DFT results

Calculations on Mg2FeTaO6 (#146) with r2SCAN+U yield a heat capacity Cv at 50 K of 16 J/(mol K), a heat capacity Cv at 100 K of 60 J/(mol K), a heat capacity Cv at 200 K of 143 J/(mol K), a heat capacity Cv at 298 K of 186 J/(mol K), a heat capacity Cv at 600 K of 230 J/(mol K) and a heat capacity Cv at 1000 K of 242 J/(mol K).

Calculations on Ni7Ga (#139) (constrained to the Fe7Ga lattice) with PBEsol+DMFT yield a Sommerfeld coefficient γ of 93.20 mJ/(mol K²).

With DFT-r2SCAN, we obtain for Ba2ZnGa7 (#115) a distance to the convex hull of 1 meV per atom, a cohesive energy per atom of 3.03 eV/atom, a DOS at the Fermi level of 0.31 per eV per atom, a bare electronic specific heat coefficient γ of 7.3 mJ/(mol K²) and a ρ_calc of 6.21 g/cm3.

With DFT-r2SCAN, we obtain for Zr3Cu3O (#227) a distance to the convex hull of 52 meV per atom, a cohesive energy per atom of 5.43 eV/atom, a DOS at the Fermi level of 0.74 per eV per atom, a bare electronic specific heat coefficient γ of 12.32 mJ/(mol K²) and a ρ_calc of 7.71 g/cm3.

With DFT-r2SCAN, we obtain for MgSc2NbN4 (#10) a distance to the convex hull of 32 meV per atom, a cohesive energy per atom of 6.14 eV/atom, a DOS at the Fermi level of 0.16 per eV per atom, a bare electronic specific heat coefficient γ of 2.96 mJ/(mol K²) and a ρ_calc of 5.05 g/cm3.

With PBEsol+DMFT, we obtain for the (110) surface of MgSc3Ni2 (P4/mmm) (4.4 Å film) a Sommerfeld coefficient γ of 11.106 mJ/(mol K²).

With r2SCAN+rVV10, we obtain for TaTe3 (#63) a distance to the convex hull of 15 meV per atom, a cohesive energy per atom of 4.29 eV/atom, a DOS at the Fermi level of 0.43 per eV per atom, a bare electronic specific heat coefficient γ of 4.08 mJ/(mol K²), a ρ_calc of 8.71 g/cm3 and an energy of formation including the spin-orbit interaction of -0.331 eV/atom.

Calculations on YbAu2Si2 (#139) with DFT-r2SCAN yield a distance to the convex hull of 0.0 meV per atom, a cohesive energy per atom of 4.19 eV/atom, a DOS at the Fermi level of 0.41 per eV per atom, a bare electronic specific heat coefficient γ of 4.85 mJ/(mol K²), a ρ_calc of 11.21 g/cm3 and an energy of formation including the spin-orbit interaction of -0.577 eV/atom.

With r2SCAN+U, we obtain for MgV5O12 (#1) a heat capacity Cv at 50 K of 49 J/(mol K), a heat capacity Cv at 100 K of 137 J/(mol K), a heat capacity Cv at 200 K of 261 J/(mol K), a heat capacity Cv at 298 K of 328 J/(mol K), a heat capacity Cv at 600 K of 407 J/(mol K) and a heat capacity Cv at 1000 K of 432 J/(mol K).

Calculations on HfZr2C2 (#71) with DFT-r2SCAN yield a distance to the convex hull of 70 meV per atom, a cohesive energy per atom of 7.42 eV/atom, a DOS at the Fermi level of 0.44 per eV per atom, a bare electronic specific heat coefficient γ of 5.20 mJ/(mol K²), a ρ_calc of 8.28 g/cm3 and an energy of formation including the spin-orbit interaction of -0.830 eV/atom.

With PBEsol+DMFT, we obtain for the (1 0 0) RhCu3 surface (#139) (film 7.3 angstroms in thickness) a Sommerfeld coefficient γ of 10.848 mJ/(mol K²).

With DFT-r2SCAN, we obtain for Mg3Rh3In2 (#47) a distance to the convex hull of 52 meV per atom, a cohesive energy per atom of 3.75 eV/atom, a DOS at the Fermi level of 0.30 per eV per atom, a bare electronic specific heat coefficient γ of 5.76 mJ/(mol K²) and a ρ_calc of 7.59 g/cm3.

With DFT-r2SCAN, we obtain for amorphous tungsten-titanium-boron (50 at.% W, 10 at.% Ti and 40 at.% B) (remark: a learned potential made the glass) a vibrational contribution to the entropy at room temperature of 2.92 k_B per atom and a zero-point vibrational energy (ZPVE) of 59.3 meV per atom.

Calculations on CuNi2Sn (#123) with PBEsol+DMFT yield a Sommerfeld coefficient γ of 6.868 mJ/(mol K²).

Calculations on Ba3Pd4Al4 (#63) with DFT-r2SCAN yield a distance to the convex hull of 3 meV per atom, a cohesive energy per atom of 4.04 eV/atom, a DOS at the Fermi level of 0.52 per eV per atom, a bare electronic specific heat coefficient γ of 13.4 mJ/(mol K²) and a ρ_calc of 5.86 g/cm3.

Calculations on YMg2Si2 (I4/mmm) with DFT-r2SCAN yield a distance to the convex hull of 93 meV per atom, a cohesive energy per atom of 3.77 eV/atom, a DOS at the Fermi level of 0.39 per eV per atom, a bare electronic specific heat coefficient γ of 4.55 mJ/(mol K²) and a ρ_calc of 3.20 g/cm3.